Calculated properties

According to r2SCAN+rVV10, IrRh3 (I4/mmm) has a cell volume V of 110.3 Å³ and a number of formula units Z of 2.
According to WC, YLi₃As₂ (P3̄m1, No. 164) has a volume of the conventional unit cell (6 atoms) of 103.3 Å³.
At the r2SCAN+D3(BJ)-ATM level, CaMgLa2 (P4/mmm) shows a cell volume (4 atoms) of 140.0 Å³.
According to AM05, InPbO2 (P4/mmm) has a unit cell volume of 64.83 Å³ and a number of formula units Z of 1.
According to PET-OMAD-S (machine-learned potential), monoclinic ZrO2 (P21/c) has a unit cell volume of 139.3 Å³ and a number of formula units Z of 4.
At the PET-OMat-S (machine-learned potential) level, Pb₂MgSSe₂ (P3̄m1, No. 164) shows a conventional cell volume (6 atoms) of 155.7 Å³.
At the r2SCAN level, Li₅BC₂ (R3̄m, No. 166) shows a cell volume (hexagonal axes, Z = 3) of 215.0 Å³.
According to r2SCAN, ordered IrSn₁.₇₅Ge₀.₂₅ (P4̄3m, No. 215) has a cell volume V (12 atoms) of 252.5 Å³.
At the HSE06 level, W₁₃Cu₃ (Amm2, No. 38) shows a cell volume of 488.5 Å³, a number of atoms in the cell of 32 and a volume per atom of 15.27 Å³.
At the LDA level, Ga₂CaP₂ (P6₃/mmc, No. 194) shows a cell volume V (Z = 2) of 200.9 Å³ and a volume per atom of 20.09 Å³.
At the r2SCAN+U level, CoF3 (C2/c) shows a cell volume V of 192.0 Å³, a number of atoms in the cell of 16 and a volume per atom of 12.00 Å³.
At the SOGGA level, Zn₃Au₂Y (P6/mmm, No. 191) shows a cell volume (Z = 1) of 104.0 Å³ and a volume per atom of 17.33 Å³.
At the r2SCAN level, Co₆MgP₄ (P6̄m2, No. 187) shows a volume of the unit cell (11 atoms) of 122.8 Å³.
According to HSE12s, Ir₅Mo (Cmmm, No. 65) has a cell volume (12 atoms) of 168.4 Å³ and a volume per atom of 14.03 Å³.
At the PW91 level, K₂SbNbO₆ (P4/mmm, No. 123) shows a cell volume V of 129.9 Å³ and a number of atoms in the cell of 10.
At the r2SCAN+U level, FeNa₃F₅ (C2/c, No. 15) shows a unit cell volume (Z = 4) of 434.5 Å³.
According to PET-OMAD-S (machine-learned potential), HfScSi (P6₃/mmc, No. 194) has a unit cell volume of 107.8 Å³, a number of atoms in the cell of 6 and a volume per atom of 17.97 Å³.
At the PBE level, Cs2Ga2SO3 (R-3m) shows a unit cell volume (hexagonal axes) of 550.4 Å³, a number of atoms in the cell of 24 and a volume per atom of 22.93 Å³.
According to PET-OMat-S (machine-learned potential), Pb₃S₂I₂ (C2/m, No. 12) has a conventional cell volume of 512.8 Å³, a number of atoms in the cell of 14 and a volume per atom of 36.63 Å³.
At the HSE06 level, ordered Ga₂SnTe₀.₅S₀.₅ (I4̄, No. 82) shows a conventional cell volume of 441.3 Å³, a number of atoms in the cell of 16 and a volume per atom of 27.58 Å³.
According to r2SCAN, PbGeTeO6 (P-6c2) has a volume of the conventional unit cell of 247.2 Å³, a number of formula units Z of 2 and a volume per atom of 13.73 Å³.
According to PBE+D3(BJ), InGaSe2 (Pm) has a conventional cell volume of 213.5 Å³ and a number of formula units Z of 2.
At the HSEsol level, Co₂Ta (Fd3̄m, No. 227) (remark: doubtful) shows a cell volume V (24 atoms) of 309.4 Å³.
At the r2SCAN level, K4PaO5 (P-1) shows a conventional cell volume (Z = 2) of 367.8 Å³ and a volume per atom of 18.39 Å³.